First-principles data

intermetallic Ta3V2Mo3 (Immm, #71)
functional: PBEsol
N(E) within ~0.2 eV of E_F: 0.842 states/eV per atom
polycrystalline shear modulus in the Voigt-Reuss-Hill approximation: 87.24 GPa
E_VRH: 232.4 GPa
Poisson's ratio (Voigt–Reuss–Hill average): 0.332
aggregate compressional wave velocity V_P: 5.279 km s⁻¹
transverse elastic wave velocity in the polycrystal: 2.648 km s⁻¹

Cu2CdSiSeS3 (Cm, #8)
functional: r²SCAN + spin-orbit coupling
remark: The undoped crystal's own electrons and holes change the coefficient by 10 μV/K or more up to 10¹⁸ per cm³ at 900 K, and the second set's often at heavier doping and lower temperature too. Those values hang on the gap, and on giving electrons and holes the same relaxation time. r2SCAN usually makes a gap too narrow. HSE06 gives these bands a gap of 2.08 eV
S_undoped(900 K) with DOS scattering: -654 μV/K

MnRh2O6 (manganese rhodium oxide) (P42/mnm, #136)
functional: r²SCAN+U
solar absorptance α_s (opaque): 65 %
light transmittance τ_v of a 10 nm layer: 45 %
energy width ΔE of the hyperbolic window: 0.00 eV
mean imaginary part of the interband dielectric function from 800 to 2500 nm: 12

La3O3S (R-3, #148)
functional: r2SCAN
B/G ratio: 1.99
longitudinal elastic wave velocity (v_l): 5.18 km s⁻¹
transverse sound velocity: 2.84 km s⁻¹
average speed of sound: 3.17 km s⁻¹
Debye characteristic temperature: 342 K
minimal lattice thermal conductivity (k_min): 0.79 W/m·K

K3Ce2NpN6 (potassium cerium neptunium nitride) (C2/m, #12)
functional: r²SCAN + spin-orbit coupling
valence-band spin splitting Δ_v: 0.00 meV
valence-band linear Rashba/Dresselhaus spin-splitting coefficient: 0.00 eV Å
conduction-band spin splitting Δ_c: 0.00 meV
conduction-band spin-splitting coefficient α: 0.00 eV Å

CsCu3SSe (P3m1, #156)
functional: r2SCAN
volume: 28 Å³ per atom

K2Ru(SO4)2·6H2O (P21/c, #14), neutral vacancy on the oxygen sublattice (VO), lattice site 4e, (x, y, z) = (0.32, 0.57, 0.51), at the O-rich chemical potential
functional: r2SCAN
defect formation energy without geometry optimisation: 6.62 eV
total moment difference (final − initial): 0.0 Bohr magnetons

TaTi3Se6Te2 (P-6m2, #187)
functional: rev-vdW-DF2
ρ: 6.324 g/cm³
average nearest-neighbor distance: 2.637 Å
lattice constant a: 3.536 Å
cell length c: 25.55 Å
average Ti-site bond length (6 nearest neighbors): 2.589 Å